Computed values

aminophenazone (C13H17N3O) (#4) by r2SCAN+rVV10 => energy above hull 177 meV/atom, cohesive energy 4.73 eV/atom, density 1.33 g/cm³
ZnBeTe2 (#31), n-type carriers by HSE06+SOC => Seebeck coefficient at 600 K (doping 1e+18 per cm³) -661 μV/K, Seebeck coefficient at 600 K (doping 1e+19 per cm³) -464 μV/K, Seebeck coefficient at 600 K (doping 1e+20 per cm³) -273 μV/K, Seebeck coefficient at 600 K (doping 1e+21 per cm³) -107 μV/K
Ba6PtN (#162) by r2SCAN+rVV10 => volume 49.2 Å³/atom
InScN2 (#164) by rev-vdW-DF2 => lowest optical phonon at the zone centre (negative if imaginary) 110.4 cm⁻¹
Nb2PdSi2(101) surface (#127), 12.7 Å thick layer by rev-vdW-DF2 => density of states within about 0.2 eV of the Fermi level 0.630 states/eV per atom
Ti0.625V0.375O2 (#51), statistically disordered mixed crystal by r2SCAN+U (remark: The cell didn't keep the structure that is given, since the atoms of one kind of site moved 0.10 Å together, so its values are those of a distorted form) => formation energy -2.97 eV/atom
fcc Au(110) contact to tetragonal InGaAs2(100) [zincblende (110)] by r2SCAN+rVV10 with HSE06 band edges (remark: this method failed a lab check: a barrier's change between two metals on one substrate) => electron barrier 0.16 eV, hole barrier 0.40 eV
YIrZn (#62) by r2SCAN => formation energy -0.75 eV/atom